C24H28Ni2 (space group P-1) by r²SCAN+rVV10 => energy above the convex hull 170 meV per atom, cohesive energy 4.82 eV/atom, density 1.56 g/cm3
RbNdP4O12 (rubidium neodymium tetraphosphate) (space group P21/c, monoclinic) by DFT-r2SCAN (remark: 4f levels left out) => energy above the convex hull 0.0 meV per atom, density 3.58 g/cm3
Ba7Ca2Mn5O20 (space group R-3m) by r²SCAN+U => energy above the convex hull 0.0 meV per atom, density 5.40 g/cm3
Ta3SeI3Br4 (space group P3m1, trigonal) by r²SCAN+rVV10 => energy above the convex hull 17 meV per atom, cohesive energy 4.31 eV/atom, density 7.10 g/cm3, formation energy per atom including spin-orbit coupling -0.845 eV/atom